We ran r2SCAN+rVV10 on Br₆OSr₄ (P6₃mc) and found that its average partial charge on strontium by Bader partitioning is 1.59 e, its average partial charge on oxygen by Bader partitioning is -1.50 e and its average partial charge on bromine by Bader partitioning is -0.81 e.
We ran r²SCAN on Ba₂LaPd₉ (R3̄m) (remark: metallic, and in good metals electrons carry most of the heat) and found that its bulk modulus divided by modulus of rigidity is 3.23, its longitudinal sound velocity is 3.90 km s⁻¹, its speed of sound (transverse waves) is 1.83 km s⁻¹, its average sound speed v_avg is 2.06 km s⁻¹, its Debye temp. is 226 K and its κ_min is 0.57 W m-1 K-1.
We ran r²SCAN on LaPdPt2Ga2 (Cmmm) and found that its free-carrier plasma energy without interband screening is 5.41 eV, its minimum unscreened plasma energy over polarizations is 3.67 eV, its lowest plasmon frequency is 12.98 eV, its −ε′/ε″ (633 nm) is 0.21, its solar absorptance αs (opaque) is 40 % and its daylight transmission at 10 nm thickness is 35 %.
We ran GGA-PBEsol on Hf2V2FeRuNi2 (Pmm2) (1 + 1 superlattice) and found that its E_form is -0.3 eV atom⁻¹.
When CaGe₄In₂Ir₄ (I4̄2m) is calculated with GGA-PBEsol, the B0 is 149 GPa.
We ran r2SCAN+rVV10 on AgHgSbSnSr₂ (P3m1) and found that its shear modulus G is 29 GPa and its Young's modulus is 71 GPa.
We ran r²SCAN on the MoIr/ZnO(0001) contact and found that its energy per unit interface area is 2.11 J m-2.
We ran r²SCAN on La2Rh3InGe4 (P-4m2) and found that its absorption cross section per unit volume of a small sphere in water from 400 to 700 nm is 18 μm²/μm³ and its absorption cross section per unit volume of a small sphere in water from 700 to 1350 nm is 7.4 μm²/μm³.
When HSe₂Ta (R3m) is calculated with PET-OMAD-S+D3(BJ) (machine-learned potential), the lowest q = 0 optical phonon frequency ν_opt (minus sign if imaginary) is 157.1 cm-1.
When AgBaSe₃Y (P2₁/m) is calculated with r2SCAN+rVV10, the shear modulus G is 25.6 GPa, the Young's modulus is 64.9 GPa, the Poisson coefficient is 0.27, the mass density is 5.73 g cm⁻³, the modulus of hydrostatic compression is 45.2 GPa and the A^U is 0.78.
We ran r²SCAN on cadmium phosphate (P2₁/c) and found that its NN P–O separation is 1.54 Å and its NN Cd–O separation is 2.21 Å.
When amorphous Ti63Al20La17 oxide is calculated with r2SCAN with HSE06's shift (remark: a learned potential made the glass), the calculated Tauc gap is 4.279 eV and the refractive index at 633 nm is 2.202.
When ClDyO₄W (C2/m) is calculated with r²SCAN, the effective electron mass at 3° to the [101̄] direction is 1.1 m₀, the effective electron mass in the b direction is 1.2 m₀ and the electron effective mass in a direction tilted 25 degrees from the perpendicular to the ab plane is 2.0 m₀.
When tetragonal TaMoN(001) on a cubic TbNiSb(110) substrate, lattice match 3 is calculated with r2SCAN+rVV10 (remark: this method failed a lab check: work of separation), the work of separation per unit area is 1.43 J m-2.
We ran r²SCAN on CaPdPtSr (Amm2) and found that its ρλ along the worst axis is 179 ×10⁻¹⁶ Ω m².
When BaCa₂Sb₂ (P3̄m1) is calculated with GGA-PBEsol, the V/N is 38 Å³ per atom.